Computed values

Crystal, Space group, Functional, Result
Cu(C4H4N2)(SCN), P21, r2SCAN+rVV10 and r2SCAN, C11 26.8 GPa; C12 8.5 GPa; C13 15.7 GPa; C22 59.2 GPa; C23 13.9 GPa; C33 32.2 GPa
La1 N3 Ni1, #12, r²SCAN, C11 124 GPa; C12 44.6 GPa; C13 29.1 GPa; C22 96.7 GPa; C23 55.6 GPa; C33 161 GPa
In2 N1 Sr4, #141, r²SCAN, C11 70.3 GPa; C12 25.4 GPa; C13 21.5 GPa; C33 57.6 GPa; C44 27.2 GPa; C66 31.2 GPa
Au1 Nb1 V1, #2, r²SCAN, C24 7.3 GPa; C25 -3.6 GPa; C26 -6.5 GPa; C34 0.0 GPa; C35 0.8 GPa; C36 7.8 GPa
Cs1 F4 V1, #13, r2SCAN+U, C46 -0.7 GPa
wurtz-stannite CZSiS, -, r²SCAN, C44 33.2 GPa; C55 32.9 GPa; C66 35.9 GPa
MnTaS4, C2/m, r2SCAN+rVV10, C11 42.7 GPa; C12 18.0 GPa; C13 27.1 GPa; C22 127 GPa; C23 17.6 GPa; C33 97.5 GPa
Sr3Fe2O5Cl2, I4/mmm, r2SCAN+U, C11 160 GPa; C12 102 GPa; C13 41.5 GPa; C33 74.5 GPa; C44 43.0 GPa; C66 89.7 GPa
Ag1 Ir3 Y4, #123, r²SCAN, C11 176 GPa; C12 86.2 GPa; C13 101 GPa; C33 146 GPa; C44 46.8 GPa; C66 17.0 GPa
La2 Mg4 Ni1 Rh1, #38, r²SCAN, C11 74.2 GPa; C12 56.4 GPa; C13 34.3 GPa; C22 59.5 GPa; C23 39.6 GPa; C33 103 GPa
Co3 Mg1 Mn1 O8, #5, r2SCAN+U, C44 35.0 GPa; C55 27.4 GPa; C66 128 GPa; C15 -12.3 GPa; C25 2.2 GPa; C35 -11.2 GPa
Ni1 O9 Se3, #9, r2SCAN+U, C11 64.5 GPa; C12 34.2 GPa; C13 22.3 GPa; C22 56.6 GPa; C23 31.8 GPa; C33 47.3 GPa
Ca2In3Ge2, Cmmm, r²SCAN, C11 81.4 GPa; C12 27.7 GPa; C13 28.3 GPa; C22 94.0 GPa; C23 18.4 GPa; C33 74.4 GPa
Sr4GeN4, P21/c, r²SCAN, C46 13.5 GPa
Co2 Fe3 O24 P6 W1, #146, r2SCAN+U, C15 -2.6 GPa
InNbO4, Pnc2, r²SCAN, C11 283 GPa; C12 150 GPa; C13 96.3 GPa; C22 260 GPa; C23 136 GPa; C33 214 GPa